Calculated properties

CuGaAl2S5 (C2) by DFT (r2SCAN) => density 3.18 g/cm³, energy above competing phases 21 meV/atom, cohesive energy 4.17 eV/atom
amorphous Hf79Ti12Zr9 oxide by r2SCAN+rVV10 (remark: a learned potential made the glass) => density 8.63 g/cm³
TaWAs2 (P-6m2) by r2SCAN+rVV10 => density 12.88 g/cm³, energy above competing phases 154 meV/atom, cohesive energy 5.96 eV/atom, states at Fermi level 0.47 per eV per atom
Ra4OF6 (P42/nmc) by DFT (r2SCAN) => density 6.60 g/cm³, energy above competing phases 27 meV/atom, cohesive energy 5.03 eV/atom
RbNaS2O7 (P-1) by DFT (r2SCAN) => density 2.91 g/cm³, energy above competing phases -7 meV/atom, cohesive energy 4.29 eV/atom
Sr3Mg2Al9 (Immm) by DFT (r2SCAN) => density 2.89 g/cm³, energy above competing phases 37 meV/atom, cohesive energy 3.15 eV/atom, states at Fermi level 0.37 per eV per atom
amorphous Zr38Ta37Ti25 oxide by r2SCAN+rVV10 (remark: a learned potential made the glass) => density 6.110 g/cm³, Young's modulus 110.206 GPa, mean coordination of the cations 6.031, mean bond length 2.035 Å, formation energy -3.311 eV/atom
OsSb2O7 (Pc) by r2SCAN+rVV10 => density 7.55 g/cm³, cohesive energy 4.74 eV/atom, states at Fermi level 0.119 per eV per atom
HgInAlSe4 (I-4) by r2SCAN+rVV10 => density 5.71 g/cm³, energy above competing phases 2 meV/atom, cohesive energy 3.26 eV/atom
Li2CrVO4 (P2/m) by r2SCAN+U => density 4.25 g/cm³, energy above competing phases 3 meV/atom
Zr5C4 (R-3m) by DFT (r2SCAN) => density 6.38 g/cm³, energy above competing phases 51 meV/atom, cohesive energy 7.44 eV/atom, states at Fermi level 0.36 per eV per atom
Cs4Li2Cu4NiAlF24 (P2/m) by r2SCAN+U => density 4.35 g/cm³
Sr4Pd2Au (R3m), R3m order with 75% unlike pairs by DFT (r2SCAN) => density 5.955 g/cm³, mean distance to the nearest neighbour 3.220 Å, lattice constant a 5.299 Å, lattice constant c 52.30 Å
amorphous titanium niobium lanthanum oxide (Nb/(Ti+Nb+La) = 0.24, La/(Ti+Nb+La) = 0.14) by r2SCAN+rVV10 (remark: a learned potential made the glass) => density 4.59 g/cm³
SrLaTe2 (P4/mmm) by r2SCAN+rVV10 => density 5.73 g/cm³, energy above competing phases 34 meV/atom, cohesive energy 4.70 eV/atom, states at Fermi level 0.40 per eV per atom
Co2CuIn4 (C2/m) by DFT (r2SCAN) => density 8.353 g/cm³, mean distance to the nearest neighbour 2.637 Å, lattice constant a 10.97 Å, lattice constant b 3.099 Å, lattice constant c 7.496 Å, β of the conventional cell 91.27 °
amorphous silicon phosphorus oxide (P/(Si+P) = 0.1) by r2SCAN+rVV10 (remark: a learned potential made the glass) => density 2.302 g/cm³, Young's modulus 71.243 GPa, mean coordination of the cations 4.020, mean bond length 1.613 Å, formation energy -2.891 eV/atom
HfCuBi (Pmma) by r2SCAN+rVV10 (remark: elastically unstable) => density 11.1 g/cm³
Fe2ZrGa2 (I4/mmm) by DFT (PBEsol) => density 7.628 g/cm³, mean distance to the nearest neighbour 2.499 Å, lattice constant a 3.666 Å, mean distance from the Ga site to its 5 nearest neighbours 2.411 Å
AgAu5Si (P4/mmm) by r2SCAN+D4 => density 15.31 g/cm³, energy above competing phases 6 meV/atom, states at Fermi level 0.28 per eV per atom
amorphous Si–Te (33 at.% Si and 67 at.% Te) by r2SCAN+rVV10 (remark: a learned potential made the glass) => density 4.34 g/cm³
AuInSe2 (R-3m) by DFT (r2SCAN) => density 7.07 g/cm³, energy above competing phases 54 meV/atom, cohesive energy 3.14 eV/atom
gallium nitride (P42/mnm) by DFT (r2SCAN) => density 5.82 g/cm³, energy above competing phases 56 meV/atom, cohesive energy 4.38 eV/atom; vs observed: GaN (P63mc): cohesive energy = 203 kcal/mol (heat of atomisation at 298 K); GaN (hexagonal, P63mc): density = 6.1 g/cm³ (293 K)
Pt4Pd4MgCd (C2/m) by DFT (r2SCAN) => density 14.38 g/cm³, mean distance to the nearest neighbour 2.753 Å, lattice constant a 4.879 Å, lattice constant b 13.86 Å, lattice constant c 4.879 Å, β of the conventional cell 109.9 °